Task: estimate the r²SCAN+rVV10 result for Sb-S-Ga-Si glass (30 at.% S, 13 at.% Ga and 7 at.% Si, balance Sb) (remark: a learned potential made the glass; the alloy has partly unmixed).
Answer: harmonic heat capacity (500 K) 0.297 J/(g K) and harmonic heat capacity (600 K) 0.299 J/(g K)

Task: estimate the PBEsol+DMFT result for Fe3V (space group I4/mmm).
Answer: largest lasting moment of a d shell in the paramagnet 1.553 μB, largest instantaneous moment of a d shell 2.269 μB and mass enhancement of the quasiparticles 3.168

Task: estimate the r²SCAN+rVV10 result for Bi3GdO4Br4 (space group P4mm).
Answer: electrons per atom (filled shells, Bi 6p) 1.4, band centre from the valence band top (filled shells, Bi 6p) -3.61 eV, electrons per atom (filled shells, O 2p) 4.9, band centre from the valence band top (filled shells, O 2p) -2.78 eV, electrons per atom (filled shells, Br 4p) 5.4 and band centre from the valence band top (filled shells, Br 4p) -1.55 eV

Q: What does r²SCAN+rVV10 give for a R-3m Sr2NI(11-20)/Pm-3m SrTiO3(100) junction?
A: The work of separation is 1.70 J/m², the shortest distance across is 1.76 Å and the interface dipole is -1.27 eV.

Q: What does r²SCAN+U and PBEsol+U give for FeSbO2F2 (space group C2/c)?
A: The strongest infrared line is 307 cm-1, the strongest infrared line's intensity is 1220 km/mol, the total infrared intensity is 4912 km/mol and the highest polar longitudinal frequency is 689 cm-1.

Q: What does r²SCAN+rVV10 give for a Fm-3m NaCl(110)/R-3 CaPtF6(01-12) junction?
A: The work of separation is 0.677 J/m², the shortest distance across is 2.10 Å and the interface dipole is -0.863 eV.

Q: What does r2SCAN give for AuPt2Mg4 (space group R-3m)?
A: The states at the Fermi level is 0.36 per eV per atom.

Q: What does r2SCAN give for SrZr(PO4)2 (space group P-1)?
A: The field gradient Vzz (Sr) is -5.01 ×10²¹ V/m², the field gradient's asymmetry (Sr) is 0.72, the quadrupole coupling size (Sr) is 36.9 MHz, the highest NQR line (Sr) is 5.89 MHz, the field gradient Vzz (Zr) is -5.99 ×10²¹ V/m² and the field gradient's asymmetry (Zr) is 0.40.

Task: estimate the r²SCAN+rVV10 result for In2MnSbSe6 (space group C2/c).
Answer: field gradient Vzz (Mn) -0.08 ×10²¹ V/m², field gradient's asymmetry (Mn) 0.28, quadrupole coupling size (Mn) 0.664 MHz, highest NQR line (Mn) 0.196 MHz, field gradient Vzz (In) 6.33 ×10²¹ V/m² and field gradient's asymmetry (In) 0.28

Task: estimate the r2SCAN result for Sn3Co2Te3 (space group R-3).
Answer: energy above hull 0.0 meV/atom, cohesive energy 3.47 eV/atom, density 7.46 g/cm³ and formation energy with spin-orbit coupling -0.205 eV/atom
As measured, CoSn1.5Te1.5 (alloy, trigonal, R-3) has a density of 7.5 g/cm³ (calculated from X-ray cell).

Q: What does r2SCAN give for InAu2Sb (space group Pm)?
A: The electrons per atom (filled shells, Au 5d) is 9.6, the band centre from the Fermi level (filled shells, Au 5d) is -4.92 eV, the electrons per atom (filled shells, In 5s) is 1.5, the band centre from the Fermi level (filled shells, In 5s) is -5.18 eV, the electrons per atom (filled shells, In 5p) is 1.9 and the band centre from the Fermi level (filled shells, In 5p) is -3.88 eV.

Task: estimate the r2SCAN result for the (112) surface of Rh6BeAl5 (space group P4/mmm).
Answer: surface energy 2.38 J/m²

Task: estimate the r²SCAN shifted to the HSE06 gap result for Ra3In2UO9 (space group P-3m1).
Answer: onset of direct absorption at 1 per μm 3.89 eV, theoretical onset above band gap 0.77 eV, onset of direct absorption at 10 per μm 4.65 eV, direct absorption at 589 nm 0.00 per μm and efficiency of an ideal solar cell 0.5 μm thick by direct absorption 1.0 %

Q: What does r²SCAN+rVV10 with HSE06 band edges give for P63/mmc Mg(10-10) on P-62m NaO(0001) (remark: this method failed a lab check: a barrier's change between two metals on one substrate)?
A: The electron barrier is 1.14 eV and the hole barrier is 2.84 eV.

Task: estimate the r²SCAN+rVV10 result for Ga5CoK (space group Cmcm).
Answer: magnetic moment 0.00 μB per atom

Task: estimate the r²SCAN+rVV10 result for Sn2Sr3N2 (space group P2_1/m).
Answer: interband ε2 (0.5 eV) 2.9, interband ε2 (0.75 eV) 2.8, interband ε2 (1 eV) 0.99, interband ε2 (1.25 eV) 1.9, interband ε2 (1.5 eV) 2.7 and interband ε2 (2 eV) 7.7

Task: estimate the r²SCAN+rVV10 result for a Fm-3m Cu(111)/I4_1/amd Sn(100) junction.
Answer: work of separation 2.07 J/m², shortest distance across 2.58 Å and contact potential 0.916 eV

Task: estimate the HSE06 result for Ga3Ru2La (space group P6/mmm).
Answer: formation energy -0.52 eV per atom

Q: What does r²SCAN+rVV10 with HSE06 band edges give for Fm-3m NaBr(110) on a R32 Ga7Te10(01-12) substrate?
A: The valence offset (film less substrate) is -2.55 eV and the conduction offset (film less substrate) is 1.30 eV.

Q: What does r2SCAN give for tritin tetraoxide (space group P4_2/mbc)?
A: The volume is 16.7 Å³ per atom.

Task: estimate the r2SCAN result for Ba2Ge2Si (space group C2/m).
Answer: volume 30.0 Å³ per atom

Q: What does optB88-vdW give for CrTiNa2S4 (space group P2/m) (in the Na2TiCrSe4 lattice)?
A: The theoretical band gap is 0.00 eV.

Task: estimate the r2SCAN result for Al5Be20Ni2CoCr2 (space group I-4m2).
Answer: density 3.58 g/cm³, energy above competing phases 4 meV/atom, cohesive energy 4.07 eV/atom and states at Fermi level 0.19 per eV per atom

Q: What does r²SCAN with HSE06 band edges give for the O_i defect in bismuth pyrotitanate (space group C2/m) (at the defect's most favorable μ limit) (remark: further charges may be stable)?
A: The formation energy with Fermi level at valence band top (charge 0) is 1.84 eV, the formation energy with Fermi level at valence band top (charge -1) is 2.64 eV and the formation energy with Fermi level at valence band top (charge -2) is 3.45 eV.